[PET-MAD-S 1.6 (machine-learned potential)] PbCl2F (space group I4/mmm, No. 139): unit cell volume (16 atoms) = 524.8 Å³
[r2SCAN] PdCuBe2 (space group Fm-3m): unit cell volume (16 atoms) = 167.2 Å³
[PET-OMat-S (machine-learned potential)] VFe2Al (space group P4/mmm): cell volume (4 atoms) = 46.74 Å³, volume per atom = 11.69 Å³
[r²SCAN+rVV10] CdAl2GeAs4 (space group I-42m, No. 121): unit cell volume (Z = 2) = 379.4 Å³, volume per atom = 23.71 Å³
[HSE06] Ga2S3 (space group Imm2, No. 44): unit cell volume = 223.0 Å³, number of atoms in the cell = 10
[MACE-MPA-0+D3(BJ) (machine-learned potential)] Rb2Ag2SiGeO6 (space group C2): cell volume V = 389.0 Å³, number of formula units Z = 2, volume per atom = 16.21 Å³
[r²SCAN+rVV10] CdZnSi2P4 (space group I-4, No. 82): volume of the conventional unit cell = 318.4 Å³, number of formula units Z = 2, volume per atom = 19.90 Å³
[PBE] Eu(OH)Cl (space group P63mc): unit-cell volume (Z = 2) = 153.5 Å³
[rev-vdW-DF2] bulk Janus 2H-MoSSe: unit-cell volume = 112.3 Å³, number of formula units Z = 2
[HSE06] Mo3N2 (space group R-3c): unit cell volume (hexagonal axes, Z = 6) = 332.3 Å³, volume per atom = 11.08 Å³
[PBEsol] SrCu2Sb2 (space group P4/nmm, No. 129): volume of the unit cell = 217.1 Å³, number of atoms in the cell = 10, volume per atom = 21.71 Å³
[r2SCAN] Ba3CdN (space group P63/mmc, No. 194): unit cell volume = 369.4 Å³, number of formula units Z = 2